Q: What does r2SCAN give for Ti2V4As3N3 (space group C2/c)?
A: The arsenic 4p occupation number per atom is 3.6, the centroid of the occupied As 4p PDOS (E_F = 0) is -4.08 eV, the nitrogen 2p occupation number per atom is 4.2 and the centroid of the occupied N 2p PDOS (E_F = 0) is -5.96 eV.

Task: estimate the r2SCAN+rVV10 result for a film of Cr₃Si(111) on ilmenite-type CaSnO₃(0001) (remark: this method failed a lab check: work of separation).
Answer: W_sep 1.57 J m⁻²

Task: estimate the derived from the RPA on the volume (on r2SCAN's orbitals) result for SrTh₂H₆ (space group #71).
Answer: density (RPA) 7.39 g/cm³

Task: estimate the r2SCAN with HSE06 band edges result for a Mg antisite on the W site (Mg(W)) in Sr₂MgWO₆ (space group #87) (remark: further charges may be stable).
Answer: (−/2−) thermodynamic transition level above the valence band edge 1.72 eV, (−/2−) thermodynamic transition level below the conduction band edge 2.74 eV, (3−/4−) thermodynamic transition level above the valence band edge 2.26 eV and (3−/4−) thermodynamic transition level below the conduction band edge 2.20 eV

Q: What does r2SCAN+rVV10 give for C₃H₆N₂O₄ (space group #14)?
A: The stiffness coefficient c44 is 3.8 GPa, the stiffness coefficient c55 is 10.8 GPa, the stiffness coefficient c66 is 5.3 GPa, the stiffness coefficient c15 is 1.8 GPa, the stiffness coefficient c25 is 0.3 GPa and the stiffness coefficient c35 is -7.2 GPa.

Task: estimate the r2SCAN + spin-orbit coupling result for holes in BeGeN2 (space group Pna21).
Answer: maximum power factor divided by relaxation time at 300 K with a Seebeck coefficient magnitude of at least 100 μV/K 13 ×10¹⁰ W/(m K² s)

Q: What does r2SCAN give for La₃Co₂Al₃ (space group #12)?
A: The compression modulus is 64 GPa.

Q: What does HSE06+D3(BJ) give for SnPtS₂Se₂ (space group #164)?
A: The V/N is 21 Å^3/atom.